Crystal, Symmetry, Case, Theory, Remark, Result
tetragonal CuFeAg2P2O8, "P-4, No. 81", on the lattice of Ag2FeCuAs2O8, PBEsol, -, net moment 0.36 μB per atom
Ge2Te, Cmcm, -, r2SCAN+rVV10, -, density 5.438 g/cm³; mean distance to the nearest neighbour 2.512 Å; lattice constant a 4.127 Å; lattice constant c 3.966 Å; mean distance from the Ge site to its 4 nearest neighbours 2.504 Å
monoclinic AgMnP2O8, "C2/m, No. 12", -, r2SCAN+U shifted to the HSE06 gap, -, calculated onset above band gap 0.37 eV; onset of direct absorption at 10 per μm 2.36 eV; direct absorption at 589 nm 0.81 per μm; efficiency of an ideal solar cell 0.5 μm thick by direct absorption 18.2 %
orthorhombic PtV2Ti, "Ama2, No. 40", -, r2SCAN, -, log moment slope with log volume 14.9; hydrostatic bulk modulus 190 GPa
orthorhombic SnAu2Cs2S4, "Fddd, No. 70", -, r2SCAN+rVV10, -, "electrons per atom (filled shells, Cs 5p) 6.0; band centre from the valence band top (filled shells, Cs 5p) -7.61 eV; electrons per atom (filled shells, Au 5d) 9.6; band centre from the valence band top (filled shells, Au 5d) -2.62 eV; electrons per atom (filled shells, Sn 5s) 1.2; band centre from the valence band top (filled shells, Sn 5s) -7.91 eV"
trigonal Mo2WTe2S4, "P3m1, No. 156", -, HSE06, -, calculated band gap 0.00 eV
MAX-phase AlCr2C, -, dilute-limit Ni incorporation, r2SCAN, it replaces Al, heat of solution at saturation 1.23 eV; change of volume -2.3 Å³ per solute atom; solute moment 0.4 μB
NbO2I, Pnma, -, HSE06, -, calculated least direct gap 1.90 eV; calculated band gap with spin-orbit coupling 1.67 eV; calculated least direct gap with spin-orbit coupling 1.89 eV